[r²SCAN+rVV10] Mo2C(111)/NbAs(001): shortest nearest-neighbour distance across the interface = 2.20 Å